| crystal | space group | system | method | remark | result |
|---|---|---|---|---|---|
| Mg₄AlGa₃As₄O₄ | P1, no. 1 | - | PBEsol | - | maximum phonon frequency at Γ (simulation cell) 588.4 cm-1; alloy formation enthalpy from the Pca21 parent compounds MgGaAsO and MgAlAsO 0.583 meV/atom; hole effective mass (harmonic mean over directions) 1.737 m₀ |
| ordered Sn₀.₅Ge₀.₄Si₀.₁ | I4̄, no. 82 | - | GFN1-xTB (tight binding) | - | maximum phonon frequency at Γ (simulation cell) 322.9 cm-1 |
| Ga2Al4PNAs4 | Cm | - | r2SCAN | - | maximum phonon frequency at Γ (simulation cell) 616.5 cm-1; alloy formation enthalpy from the Imm2 parent compounds GaAl₂NAs₂ and GaAl₂PAs₂ 23.39 meV/atom |
| Cs₂RbKCl₂F₂ | P2/m, no. 10 | - | r2SCAN | - | maximum phonon frequency at Γ (simulation cell) 206.9 cm-1 |
| SbNbO4 | I41/a | - | r2SCAN+D3(BJ)-ATM | - | maximum phonon frequency at Γ (simulation cell) 765.0 cm-1 |
| BSiGeP | Cc | - | HSE06 | - | maximum phonon frequency at Γ (simulation cell) 771.9 cm-1; alloy formation enthalpy from the I4̄2d parent compounds BSi₂P and BGe₂P 0.852 meV/atom |
| rhombohedral KO₃I | - | - | PBEsol | - | maximum phonon frequency at Γ (simulation cell) 755.5 cm-1 |
| NiAgC₄N₄ | Cmcm, no. 63 | - | rVV10 | - | maximum phonon frequency at Γ (simulation cell) 2179 cm-1; largest local spin magnetic moment μ_spin 0.513 Bohr magnetons |
| Pt-Ga compound Pt₅Ga | P1̄, no. 2 | - | PET-OMat-S (machine-learned potential) | - | maximum phonon frequency at Γ (simulation cell) 179.0 cm-1 |
| Zr-Co-Ni compound Zr₄CoNi | I422, no. 97 | - | EAM (force field) | - | maximum phonon frequency at Γ (simulation cell) 264.6 cm-1; alloy formation enthalpy from the I4/mcm parent compounds Zr₂Co and Zr₂Ni 0.639 meV/atom |
| CuAgC₄N₆ | C2/m, no. 12 | SL with (m, n) = (1, 1) | SevenNet-0+D3(BJ) (machine-learned potential) | doubtful: it relaxed to a cell whose proportions differ from the given one's by over 8% | maximum phonon frequency at Γ (simulation cell) 2360 cm-1 |
| Hg4Se3Te | Amm2 | - | BEEF-vdW | - | maximum phonon frequency at Γ (simulation cell) 147.8 cm-1 |
| Ba₂PdAuP₂ (barium palladium gold phosphide) | Amm2, no. 38 | - | PET-OMat-S (machine-learned potential) | - | maximum phonon frequency at Γ (simulation cell) 302.4 cm-1 |
| Zn₂Sn₂GeO₈ | C2, no. 5 | - | rigid-ion Morse (force field) | - | maximum phonon frequency at Γ (simulation cell) 818.0 cm-1 |
| CsKCu₂Cd₂S₄ | Cmm2, no. 35 | - | LDA | - | maximum phonon frequency at Γ (simulation cell) 414.9 cm-1 |
| La3AlC | Pm-3m | - | r2SCAN | - | maximum phonon frequency at Γ (simulation cell) 396.1 cm-1; ν (Hill average) 0.230; v_L (polycrystal) 4.526 km s⁻¹; v_t (polycrystal) 2.679 km s⁻¹; θ_D from elastic constants 289.7 K |